CaCoSi in P4/nmm, double counting: fixed, bands: r2scan, kelvin: 600 | r²SCAN+DMFT at 600 K with a fixed double counting, paramagnetic | paramagnetic DMFT band gap 0.0 eV